First-principles data

* NbGaAl$_2$ in I4/mmm, no. 139: r²SCAN cell volume 126.2 Å³, number of atoms in the cell 8
* Tb$_3$GaTe$_2$ in C2/m, no. 12: r²SCAN+rVV10 cell volume 675.8 Å³, number of atoms in the cell 24, volume per atom 28.16 Å³